First-principles data

r2SCAN+rVV10 predicts that C$_2$H$_4$LiNaO$_5$ (space group P-1, No. 2) has an entropy of lattice vibrations at 50 K of 22 J/(mol K), an entropy of lattice vibrations at 100 K of 68 J/(mol K), an entropy of lattice vibrations at 200 K of 152 J/(mol K), an entropy of lattice vibrations at 298 K of 216 J/(mol K), an entropy of lattice vibrations at 600 K of 359 J/(mol K) and an entropy of lattice vibrations at 1000 K of 489 J/(mol K).
r²SCAN gives Ca$_2$GaSi$_3$ (space group Imm2, No. 44) a ΔE$_{hull}$ of 18 meV atom⁻¹, a cohesive energy (E$_{coh}$) of 3.97 eV/atom, a total DOS at the Fermi energy of 0.30 per eV per atom, a band-structure Sommerfeld coefficient γ$_{band}$ of 4.20 mJ/(mol K²) and a density of 3.13 g/cm³.
r2SCAN+rVV10 predicts that amorphous Ge17Ag5Se50S28 (remark: a learned potential made the glass) has a phonon contribution to the entropy at 300 K of 4.65 k_B per atom and an E$_{ZPE}$ of 31.6 meV atom⁻¹.
r2SCAN+rVV10 gives IZO glass (In:Zn = 81:19) (remark: a learned potential made the glass) a phonon contribution to the entropy at 300 K of 2.74 k_B per atom and an E$_{ZPE}$ of 59.0 meV atom⁻¹.